Computed values

Ba/InAlAs2 (001) interface by r2SCAN with HSE06 band edges (remark: this method failed a lab check: a barrier's change between two contacts on one III–V crystal; this method failed a lab check: a barrier's change between two nitrides or other such compounds on Si or Ge) → n-type Schottky barrier 0.460 eV, p-type Schottky barrier 0.900 eV
VN (100)–monolayer GeSe interface by r2SCAN+rVV10 with HSE06 band edges (remark: this method failed a lab check: a barrier's change between two contacts, against spectra) → n-type Schottky barrier 0.323 eV, p-type Schottky barrier 1.55 eV
P63/mmc C(0001) on Pmc21 AlGaN2(010) [wurtzite (10-10)] by r2SCAN+rVV10 with HSE06 band edges (remark: this method failed a lab check: a barrier's change between two metals on one substrate) → n-type Schottky barrier 2.51 eV, p-type Schottky barrier 1.88 eV
P63/mmc Pr(0001) on I41/a CaWO4(112) by r2SCAN+rVV10 with HSE06 band edges (remark: this method failed a lab check: a barrier's change between two metals on one substrate; 4f levels left out) → n-type Schottky barrier 0.822 eV, p-type Schottky barrier 4.76 eV
Ta2GaC (0001) (P6_3/mmc) contact to WS2 (0001) (P6_3/mmc) by r2SCAN+rVV10 with HSE06 band edges (remark: this method failed a lab check: a barrier's change between two metals on one substrate) → n-type Schottky barrier 0.646 eV, p-type Schottky barrier 0.858 eV
Gd3Si5 on CdSe(10-10) by r2SCAN with HSE06 band edges (remark: this method failed a lab check: a barrier's change between two contacts on one III–V crystal; this method failed a lab check: a barrier's change between two nitrides or other such compounds on Si or Ge; 4f levels left out) → n-type Schottky barrier -0.323 eV, p-type Schottky barrier 1.74 eV
ScRh/AlGaN2 (0001) interface by r2SCAN with HSE06 band edges (remark: this method failed its lab check) → n-type Schottky barrier 1.32 eV, p-type Schottky barrier 2.86 eV
Sc5Si3/Si (110) interface, with O segregated at the interface by r2SCAN with HSE06 band edges (remark: this method failed its lab check) → n-type Schottky barrier 0.21 eV, p-type Schottky barrier 0.91 eV
Hf3Si2/Si (001) interface, with Au segregated at the interface by r2SCAN with HSE06 band edges (remark: this method failed its lab check) → n-type Schottky barrier 0.39 eV, p-type Schottky barrier 0.72 eV
Pt2Te3/4H-SiC (000-1) interface by r2SCAN with HSE06 band edges (remark: this method failed its lab check) → n-type Schottky barrier 1.58 eV, p-type Schottky barrier 1.56 eV
PtGe/SiGe (110) interface by r2SCAN with HSE06 band edges → n-type Schottky barrier 1.08 eV, p-type Schottky barrier -0.05 eV
PdPb2/AlGaAs2 (110) interface by r2SCAN with HSE06 band edges (remark: this method failed its lab check) → n-type Schottky barrier 0.96 eV, p-type Schottky barrier 0.78 eV
ZrSi2/InGaP2 (001) interface by r2SCAN with HSE06 band edges (remark: this method failed a lab check: a barrier's change between two contacts on one III–V crystal; this method failed a lab check: a barrier's change between two nitrides or other such compounds on Si or Ge) → n-type Schottky barrier 0.89 eV, p-type Schottky barrier 0.84 eV
TiSi/Si (111) interface, with F segregated at the interface by r2SCAN with HSE06 band edges (remark: this method failed its lab check) → n-type Schottky barrier 0.44 eV, p-type Schottky barrier 0.68 eV
P63/mmc Co(0001) on Fd-3m C(111) by r2SCAN+rVV10 with HSE06 band edges (remark: this method failed a lab check: a barrier's change between two metals on one substrate) → n-type Schottky barrier 4.51 eV, p-type Schottky barrier 0.794 eV
NbPt2/F-terminated diamond (110) interface by r2SCAN with HSE06 band edges (remark: this method failed its lab check) → n-type Schottky barrier 0.27 eV, p-type Schottky barrier 5.02 eV
MoSi2 (110)–monolayer SnS2 interface by r2SCAN+rVV10 with HSE06 band edges (remark: the sheet didn't stay whole; this method failed a lab check: a barrier's change between two contacts, against spectra) → n-type Schottky barrier 0.221 eV, p-type Schottky barrier 2.243 eV
amorphous Al0.7Ti0.3O1.65/monolayer WSe2 by r2SCAN with hybrid band edges (remark: a learned potential made the glass; this method failed its lab check) → electron barrier height 0.297 eV, hole barrier height 3.999 eV
TaNi3/InGaP2 (110) interface by r2SCAN with HSE06 band edges (remark: this method failed its lab check) → n-type Schottky barrier 0.82 eV, p-type Schottky barrier 0.91 eV
W/ZnTe (001) interface by r2SCAN with HSE06 band edges (remark: this method failed a lab check: a barrier's change between two contacts on one III–V crystal; this method failed a lab check: a barrier's change between two nitrides or other such compounds on Si or Ge) → n-type Schottky barrier 1.25 eV, p-type Schottky barrier 0.708 eV
Cd (10-10) (P6_3/mmc) contact to YCuO2 (10-10) (P6_3/mmc), lattice match 2 by r2SCAN+rVV10 with HSE06 band edges (remark: this method failed a lab check: a barrier's change between two metals on one substrate) → n-type Schottky barrier 1.63 eV, p-type Schottky barrier 2.30 eV
YbPd (110) (Pm-3m) contact to La2O2Se (01-11) (P-3m1) by r2SCAN+rVV10 with HSE06 band edges (remark: this method failed a lab check: a barrier's change between two metals on one substrate) → n-type Schottky barrier 0.60 eV, p-type Schottky barrier 2.67 eV
Ni3Sn4 (20-1) (C2/m) contact to BaCl2 (001) (Pnma) by r2SCAN+rVV10 with HSE06 band edges (remark: this method failed a lab check: a barrier's change between two metals on one substrate) → n-type Schottky barrier 2.63 eV, p-type Schottky barrier 3.62 eV
LaSi2/CdZnTe2 (001) interface by r2SCAN with HSE06 band edges (remark: this method failed a lab check: a barrier's change between two contacts on one III–V crystal; this method failed a lab check: a barrier's change between two nitrides or other such compounds on Si or Ge) → n-type Schottky barrier 0.36 eV, p-type Schottky barrier 1.11 eV
MoIr/GaP (001) interface by r2SCAN with HSE06 band edges (remark: this method failed its lab check) → n-type Schottky barrier 1.18 eV, p-type Schottky barrier 1.06 eV
Os (0001)/YOF (0001) (rhombohedral oxyfluoride type) interface by r2SCAN+rVV10 with HSE06 band edges → n-type Schottky barrier 3.31 eV
TaGe2 (10-10) (P6_222) contact to CdSnAs2 (110) (I-42d) by r2SCAN+rVV10 with HSE06 band edges (remark: this method failed a lab check: a barrier's change between two metals on one substrate) → n-type Schottky barrier -0.230 eV, p-type Schottky barrier 0.422 eV
Sb/ZnTe (001) interface by r2SCAN with HSE06 band edges (remark: this method failed a lab check: a barrier's change between two contacts on one III–V crystal; this method failed a lab check: a barrier's change between two nitrides or other such compounds on Si or Ge) → n-type Schottky barrier 1.56 eV, p-type Schottky barrier 0.40 eV
Eu/GaN (0001) interface by r2SCAN with HSE06 band edges (remark: this method failed its lab check) → n-type Schottky barrier 1.01 eV, p-type Schottky barrier 2.14 eV
Au (111) (Fm-3m) contact to CaNb2O4 (010) (Pbcm) by r2SCAN+rVV10 with HSE06 band edges (remark: this method failed a lab check: a barrier's change between two metals on one substrate) → n-type Schottky barrier 2.06 eV, p-type Schottky barrier 0.0319 eV
Co (10-10)–monolayer WSi2N4 interface by r2SCAN+rVV10 with HSE06 band edges (remark: this method failed a lab check: a barrier's change between two contacts, against spectra) → n-type Schottky barrier 0.548 eV, p-type Schottky barrier 2.15 eV
Pm-3m BaMoO3(100) on P21/c SrNb2O6(011) by r2SCAN+rVV10 with HSE06 band edges (remark: this method failed a lab check: a barrier's change between two metals on one substrate) → n-type Schottky barrier 1.19 eV, p-type Schottky barrier 3.32 eV